DFT results

Within r2SCAN+U, CdNi₂TeO₆ (R3) is found to have a cell volume per atom of 11.3 A^3/atom. Within DFT-HSE06, Zn₆TeS₅ (P31m) is found to have an alloy formation enthalpy from the P63mc parent compounds ZnTe and ZnS of 26.64 meV/atom. Within DFT-r2SCAN, Ga3Sn5F19 (I4cm) is found to have a first-neighbor distance r(Ga–F) of 1.83 Å and a first-neighbor distance r(Sn–F) of 2.16 Å. the (010) Zr₂CuSi₄ surface (Cmcm) was studied in r2SCAN+rVV10, where its work function Φ equals 4.18 eV. Within r2SCAN+rVV10, RbKAsCl₆ (P312) is found to have a net magnetization of 0.00 Bohr magnetons per atom. A neutral Mo-on-Sc antisite in Sc2MoAl3 (R-3m) (24-atom cell) was studied in DFT-r2SCAN, where its mean outward relaxation of the nearest neighbours around the defect equals -0.045 Å and its maximum host-atom displacement Δr_max equals 0.128 Å. Within DFT-r2SCAN, La₆SnO₁₂ (P1̄) is found to have an average Bader volume of La of 18.9 Å³, an average Bader volume of Sn of 10.7 Å³ and an average Bader volume of O of 15.5 Å³. Au₂SnBi (P3m1) was studied in DFT-PBEsol, where its mean density of states in a window of roughly ±0.4 eV centred on EF equals 0.398 states/eV per atom. Sr₂NiRuO₆ (P4/mnc) was studied in r2SCAN+U, where its number of electrons in occupied 3d states per Ni atom equals 8.1, its nickel 3d band centre (filled states only, Fermi level at zero) equals -3.19 eV, its number of electrons in occupied 4d states per Ru atom equals 5.4, its ruthenium 4d band centre (filled states only, Fermi level at zero) equals -4.94 eV, its number of electrons in occupied 2p states per O atom equals 5.0 and its oxygen 2p band centre (filled states only, Fermi level at zero) equals -2.86 eV. Within r2SCAN+rVV10, P63cm GdInO3(11-20) on Cmcm BaPdS2(110) is found to have an ideal work of separation (W_sep) of 0.63 J/m², a shortest interatomic distance across the interface of 2.50 Å and an interface dipole Δ of 0.51 eV. Conduction electrons in Mg₃Al₁₄O₂₄ (Cm) was studied in HSE06 with spin–orbit coupling, where its thermopower at 600 K for a doping level of 1e+18 cm⁻³ equals -463 μV K⁻¹, its thermopower at 600 K for a doping level of 1e+19 cm⁻³ equals -269 μV K⁻¹ and its thermopower at 600 K for a doping level of 1e+20 cm⁻³ equals -103 μV K⁻¹. Within DFT-r2SCAN, Ba12Au6In (Im-3) is found to have a cohesive energy per atom of 3.05 eV atom⁻¹, a density of 6.27 g/cm3 and a DFT+SOC formation energy of -0.556 eV atom⁻¹. Sn₂SiSe₄ (P2₁/m) was studied in r2SCAN+rVV10, where its electron effective mass m* equals 0.32 m_e. Within r2SCAN with HSE06 band edges, ErSi on ZnSe(001) (remark: this method failed a lab check: a barrier's change between two contacts on one III–V crystal; this method failed a lab check: a barrier's change between two nitrides or other such compounds on Si or Ge; 4f levels left out) is found to have an Ec − EF at the interface of 0.87 eV and an EF − Ev at the interface of 1.43 eV. Ti₃IrS₈ (R3̄m) was studied in r2SCAN+rVV10, where its first-neighbor distance r(Ir–S) equals 2.40 Å and its first-neighbor distance r(Ti–S) equals 2.41 Å. ilmenite-type zinc metagermanate was studied in DFT-r2SCAN (remark: without LO-TO splitting), where its highest optical phonon frequency at Γ equals 708 1/cm. Within optB88-vdW, Sr₄As₂HBr (R3̄m) (remark: doubtful: it includes the strain energy of another functional's geometry) is found to have a formation enthalpy of -1.37 eV atom⁻¹. The 119Sn Mössbauer spectrum of Tl₂Sn₂Si₂O₇ (P3̄m1) was studied in DFT-r2SCAN, where its tin isomer shift referenced to SnO₂ or CaSnO₃ equals 2.50 mm/s, its nuclear quadrupole splitting of Sn equals 2.00 mm/s, its electric field gradient Vzz at Sn equals -24.2 ×10²¹ V/m² and its asymmetry parameter η of the Sn EFG tensor equals 0.00. Rb₂ThSi₃O₉ (P6₃/m) was studied in DFT-r2SCAN, where its electron effective mass m* equals 0.48 m_e. Within DFT-r2SCAN, ordered Zr₀.₅Ti₀.₅In (P4/mmm) (remark: metallic, and in good metals electrons carry most of the heat) is found to have a bulk/shear modulus ratio of 1.63, a P-wave velocity VP of 4.86 km/s, a S-wave velocity VS of 2.83 km/s, an average acoustic velocity of 3.13 km/s, a ΘD of 340 K and a minimum phonon thermal conductivity of 0.78 W/m·K. Within r2SCAN+rVV10 with HSE06 band edges, a film of rhombohedral Ca₂PI (0001) on pyrochlore La₂Zr₂O₇ (110) is found to have a valence band offset (film relative to the substrate) of 0.99 eV and a conduction band offset (film relative to the substrate) of -2.23 eV. NbW₃ (P4₂/mmc) was studied in PBEsol+DMFT, where its long-time d-shell moment in the paramagnet (maximum over sites) equals 0.081 μB, its max. instantaneous d moment equals 1.707 μB and its quasiparticle mass enhancement equals 1.031. BaHfOS2 (P4/mmm) was studied in r2SCAN with spin–orbit coupling, where its Seebeck coefficient along a at zero doping and T = 900 K equals -585 μV K⁻¹ and its Seebeck tensor component Scc at 900 K without doping equals 342 μV K⁻¹. PaPu₂ZrN₄ (P2/m) was studied in DFT-HSE06, where its calculated VBM–CBM gap equals 0.00 eV.